Crystal & Space group & Functional & Remark & Result \\
\hline
orthorhombic PdCu$_{5}$Zn$_{2}$ & Pbam, No. 55 & r2SCAN & - & volume of the conventional unit cell 197.8 Å³; number of atoms in the cell 16 \\
tetragonal BaLaMn$_{2}$S$_{5}$ & P4/mmm, No. 123 & PET-OMat-S (machine-learned potential) & - & volume of the conventional unit cell 206.8 Å³; number of atoms in the cell 9 \\
cubic MnCo & Pm-3m, No. 221 & r2SCAN+rVV10 & - & volume of the conventional unit cell 22.70 Å³; number of formula units Z 1 \\
CoNi2Pd & Cmmm & MACE-MPA-0 (machine-learned potential) & - & volume of the conventional unit cell 97.89 Å³; number of atoms in the cell 8 \\
Ag2Au & R-3m & revPBE & - & volume of the conventional unit cell (hexagonal axes) 166.4 Å³; number of formula units Z 3 \\
rutile molybdenum dioxide & - & PET-OMat-S (machine-learned potential) & - & volume of the conventional unit cell (Z = 2) 71.92 Å³ \\
rhombohedral Y$_{2}$Al$_{5}$N$_{7}$ & R-3m, No. 166 & PET-MAD-S 1.6 (machine-learned potential) & - & volume of the conventional unit cell (hexagonal axes, 42 atoms) 420.8 Å³ \\
monoclinic ZrSSe & C2/m, No. 12 & r2SCAN+D3(BJ) & - & volume of the conventional unit cell (12 atoms) 290.3 Å³ \\
orthorhombic Y$_{2}$MgGeO$_{6}$ & Pmc2$_{1}$, No. 26 & r2SCAN & - & volume of the conventional unit cell 250.4 Å³; number of atoms in the cell 20; volume per atom 12.52 Å³ \\
trigonal Sr$_{3}$Ta$_{2}$TiO$_{9}$ & P-3m1, No. 164 & r2SCAN & - & volume of the conventional unit cell 191.4 Å³; number of formula units Z 1 \\
tetragonal Au$_{4}$SiSe$_{4}$ & I-42m, No. 121 & r2SCAN+rVV10 & - & volume of the conventional unit cell (18 atoms) 427.1 Å³; volume per atom 23.73 Å³ \\
monoclinic Na$_{3}$LiPb$_{2}$O$_{6}$ & C2/m, No. 12 & r2SCAN & - & volume of the conventional unit cell 299.0 Å³; number of formula units Z 2; volume per atom 12.46 Å³ \\
orthorhombic calcium metaniobate & Pbcn, No. 60 & PBE0 & - & volume of the conventional unit cell (Z = 4) 453.6 Å³ \\
rhombohedral Pt$_{2}$CoPdSi$_{8}$ & R-3m, No. 166 & MACE-MPA-0 (machine-learned potential) & - & volume of the conventional unit cell (hexagonal axes, 36 atoms) 558.8 Å³ \\
orthorhombic Fe$_{2}$CoAg & Pmmm, No. 47 & PBE & - & volume of the conventional unit cell (Z = 1) 53.11 Å³ \\
CuAgIn2 & Amm2 & r2SCAN & - & volume of the conventional unit cell (Z = 2) 154.3 Å³ \\
Ba2La2NaAgS6 & Amm2 & r2SCAN & - & volume of the conventional unit cell (Z = 2) 646.9 Å³ \\
BaPt2Cu2 & I4/mmm & AM05 & - & volume of the conventional unit cell (Z = 2) 192.8 Å³; volume per atom 19.28 Å³ \\
Hf3ZrN2 & Amm2 & PBEsol & - & volume of the conventional unit cell 182.4 Å³; number of formula units Z 2 \\
rhombohedral MgAl$_{2}$N$_{2}$ & R-3m, No. 166 & PBE & - & volume of the conventional unit cell (hexagonal axes) 172.0 Å³; number of formula units Z 3; volume per atom 11.47 Å³ \\
orthorhombic LaIrGa & Pnma, No. 62 & r2SCAN & - & volume of the conventional unit cell 250.0 Å³; number of atoms in the cell 12 \\
rhombohedral Ca$_{3}$MgI$_{8}$ & R-3m, No. 166 & r2SCAN+rVV10 & - & volume of the conventional unit cell (hexagonal axes) 1405 Å³; number of formula units Z 3; volume per atom 39.02 Å³ \\
tetragonal LiGdOS & P4/nmm, No. 129 & PBE & - & volume of the conventional unit cell (Z = 2) 129.8 Å³ \\
hexagonal Au$_{2}$In$_{2}$Bi & P6$_{3}$/mmc, No. 194 & r2SCAN & - & volume of the conventional unit cell 246.6 Å³; number of formula units Z 2; volume per atom 24.66 Å³ \\
DySbTe2Se & R3m & r2SCAN+rVV10 & - & volume of the conventional unit cell (hexagonal axes) 462.3 Å³; number of atoms in the cell 15 \\
Sr3Pt & I4/mcm & PBE & - & volume of the conventional unit cell 573.9 Å³; number of formula units Z 4 \\
Pd8In & I4/mmm & HISS & - & volume of the conventional unit cell (18 atoms) 275.9 Å³; volume per atom 15.33 Å³ \\
monoclinic PtPd$_{2}$TiSi$_{4}$ & Pm, No. 6 & SevenNet-l3i5 (machine-learned potential) & doubtful: it relaxed to a cell whose proportions differ from the given one's by over 8% & volume of the conventional unit cell 123.3 Å³; number of formula units Z 1 \\
Sc4MoB4O3 & P-3m1 & r2SCAN & - & volume of the conventional unit cell 121.4 Å³; number of formula units Z 1; volume per atom 10.12 Å³ \\
tetragonal La$_{4}$ZrN$_{5}$ & I4/m, No. 87 & r2SCAN & - & volume of the conventional unit cell (20 atoms) 339.8 Å³ \\
Sm3ZrBi5 & P63/mcm & r2SCAN & - & volume of the conventional unit cell 522.2 Å³; number of atoms in the cell 18 \\
monoclinic Sn$_{3}$Ta$_{7}$O$_{20}$ & Cc, No. 9 & r2SCAN & - & volume of the conventional unit cell 1573 Å³; number of formula units Z 4 \\